First-principles data

formula  space group  theory  result
C20H26O16Zn2  P-1, triclinic  r²SCAN+rVV10  in-plane effective electron mass m*e,∥ 6.3 m_e; electron density-of-states effective mass 4.2 m_e; conduction band effective density of states Nc at 300 K 2.2e+20 cm^-3; energy offset of the second conduction band from the first 0.52 eV; hole mass 5.7 m_e; intralayer hole effective mass 17 m_e
NbMnNi6  P4/mmm  r²SCAN  size of the Mn NMR quadrupolar coupling CQ 1.40 MHz; maximum manganese nuclear quadrupole resonance (NQR) frequency 0.420 MHz